DFT results

compound & space group & system & theory & remark & average electron effective mass [m_0] \\
\hline
triclinic C$_{14}$H$_{20}$N$_{2}$O$_{3}$S & P$\bar{1}$ & - & r2SCAN+rVV10 & - & 29.00 \\
C8H16Ba2O14 & P-1 & - & r2SCAN+rVV10 & - & 10.00 \\
AgAuF3 & P21/c & - & r2SCAN meta-GGA & - & 1.80 \\
orthorhombic MoNb$_{2}$O$_{8}$ & Cmm2 & - & v2-sregTM & - & 1.48 \\
La5InSe8 & I-4 & - & r2SCAN+rVV10 & - & 0.91 \\
monoclinic Ra$_{4}$S$_{3}$O & C2/m & - & GGA-PBEsol & doubtful & 0.56 \\
PbMg3(CO3)4 & R32 & - & r2SCAN meta-GGA & - & 3.30 \\
monoclinic C$_{10}$H$_{10}$Br$_{4}$N$_{2}$Pt & C2/m & applied [001]–[010] shear of +3% & r2SCAN+D3(BJ) & - & 3.00 \\
2H-WSe$_{2}$ & - & applied [1$\bar{1}$00]–[11$\bar{2}$0] shear of +3.38% & r2SCAN+rVV10 & doubtful & 0.51 \\
rhombohedral K$_2$BaSnI$_6$ & R3, no. 146 & - & HSE06 hybrid DFT & - & 0.84 \\
monoclinic PbSr$_{5}$O$_{6}$ & C2/m & - & r2SCAN meta-GGA & - & 0.97 \\
orthorhombic RbGe$_{2}$Br$_{5}$ & Cmcm & - & r2SCAN+rVV10 & - & 0.23 \\
SrCrO4 & I41/amd & - & GGA-PBEsol & - & 1.34 \\
tetragonal V$_{5}$Tl$_{2}$O$_{13}$ & I4mm & - & r2SCAN+U & - & 3.40 \\
trigonal Zn$_{3}$HgS$_{4}$ & P3m1 & - & GGA-PBEsol & - & 0.12 \\
trigonal Zn$_{5}$Ca$_{3}$S$_{7}$Se & P3m1 & - & r2SCAN meta-GGA & - & 0.24 \\